Computed values

Calculations on Cd₂Hg₅S₇ (cadmium mercury sulfide) [R3m] with PET-OMat-S (machine-learned potential) yield a conventional cell volume (hexagonal axes) of 1124 Å³ and a number of atoms in the cell of 42.

Calculations on B₄P₃Sb [Amm2] with r2SCAN yield a conventional cell volume of 210.8 Å³ and a number of atoms in the cell of 16.

Calculations on Ag3Pb2Mg2F11 [P-1] with r2SCAN yield a conventional cell volume (Z = 2) of 483.5 Å³.

Calculations on MgLaNi4 [F-43m] with r²SCAN+rVV10 yield a conventional cell volume of 350.4 Å³, a number of formula units Z of 4 and a volume per atom of 14.60 Å³.

With PET-OMat-S (machine-learned potential), we obtain for the Co-Pd-Ni compound Co₃Pd₃Ni [R3m] a conventional cell volume (hexagonal axes, Z = 3) of 272.2 Å³.

With CHGNet 0.3.0+D3(BJ) (machine-learned potential), we obtain for calcium dibromide [Pnma] (remark: doubtful: it relaxed to a cell whose proportions differ from the given one's by over 8%) a conventional cell volume (12 atoms) of 392.0 Å³.

With r²SCAN+U, we obtain for MoO3 [Ima2] a conventional cell volume (Z = 4) of 221.1 Å³ and a volume per atom of 13.82 Å³.

Calculations on HfZr₃N₄ (hafnium zirconium nitride) [P4/mmm] with PBE yield a conventional cell volume of 96.11 Å³ and a number of atoms in the cell of 8.

With r2SCAN, we obtain for LuCrO4 [I41/amd] a conventional cell volume (Z = 4) of 306.0 Å³.

With SCAN+rVV10, we obtain for rock-salt muriate of potash a conventional cell volume of 240.7 Å³, a number of formula units Z of 4 and a volume per atom of 30.09 Å³.

With rigid-ion Morse (force field), we obtain for Mg3MnO4 [Cmmm] a conventional cell volume (Z = 2) of 157.9 Å³.

With SCAN, we obtain for NbSeF₂ [P4/mmm] a conventional cell volume (4 atoms) of 83.67 Å³ and a volume per atom of 20.92 Å³.

Calculations on Ga₆P₅As [Pmm2] with PBE yield a conventional cell volume of 255.5 Å³ and a number of formula units Z of 1.

With PBEsol, we obtain for face-centered cubic aluminium a conventional cell volume of 64.93 Å³ and a number of atoms in the cell of 4.

With OFR2, we obtain for In₂Al₂P₃As [P-4m2] a conventional cell volume (8 atoms) of 186.7 Å³ and a volume per atom of 23.34 Å³.

With r²SCAN+U, we obtain for NiMn₃(PO₄)₄ [Pm] a conventional cell volume (Z = 1) of 265.2 Å³.

Calculations on Zr₄MoC₅ (zirconium molybdenum carbide) [R-3m] with PBEsol yield a conventional cell volume (hexagonal axes) of 364.3 Å³ and a number of atoms in the cell of 30.

Calculations on Cs₃K₃Sb₂ (cesium potassium antimonide) [R-3m] with MACE-MPA-0 (machine-learned potential) yield a conventional cell volume (hexagonal axes) of 1396 Å³, a number of atoms in the cell of 24 and a volume per atom of 58.15 Å³.

With r2SCAN, we obtain for Cs₂Pb₂Br₃I₃ [Pmmm] a conventional cell volume of 464.5 Å³ and a number of formula units Z of 1.

With r²SCAN+rVV10, we obtain for C10H10Cl2N2 [C2/c] a conventional cell volume (Z = 4) of 965.8 Å³.

Calculations on Ga₂Al₃P₄As [R3m] with PET-MAD-S 1.6 (machine-learned potential) yield a conventional cell volume (hexagonal axes, 30 atoms) of 626.7 Å³.

Calculations on iron monosilicide [F-43m] with PET-OMat-S (machine-learned potential) yield a conventional cell volume of 137.4 Å³ and a number of atoms in the cell of 8.

With SevenNet-l3i5 (machine-learned potential), we obtain for the Cr-Pt-Zn compound CrPt₂Zn [P4/mmm] (remark: doubtful: it relaxed to a cell whose proportions differ from the given one's by over 8%) a conventional cell volume (Z = 1) of 57.88 Å³ and a volume per atom of 14.47 Å³.

With MACE-MPA-0 (machine-learned potential), we obtain for Mg₆HfO₈ (magnesium hafnium oxide) [Fm-3m] a conventional cell volume of 649.7 Å³, a number of atoms in the cell of 60 and a volume per atom of 10.83 Å³.

Calculations on CaRhAs₂ (calcium rhodium arsenide) [I4/mmm] with r2SCAN yield a conventional cell volume of 321.1 Å³ and a number of atoms in the cell of 16.

Calculations on CuIn₃Sb₂Te₂ [P-4m2] with PBEsol yield a conventional cell volume of 257.1 Å³ and a number of atoms in the cell of 8.

With PBEsol, we obtain for Co₃Ge₂S₂ [R-3m] a conventional cell volume (hexagonal axes, 21 atoms) of 276.6 Å³.

Calculations on CaIn2Te4 [R-3m] with r²SCAN+rVV10 yield a conventional cell volume (hexagonal axes) of 763.4 Å³ and a number of atoms in the cell of 21.

With PBE, we obtain for BaBe₂P₂ (barium beryllium phosphide) [P-3m1] a conventional cell volume (5 atoms) of 94.00 Å³.

Calculations on the Mg-Rh compound Mg₄Rh [Pbam] with r2SCAN yield a conventional cell volume (Z = 2) of 201.1 Å³.

With LAK, we obtain for Sn2BO3Br [P321] a conventional cell volume of 142.7 Å³ and a number of atoms in the cell of 7.

With r²SCAN+rVV10, we obtain for SrY₆OsBr₁₂ (strontium yttrium osmium bromide) [R-3] a conventional cell volume (hexagonal axes) of 1912 Å³, a number of formula units Z of 3 and a volume per atom of 31.86 Å³.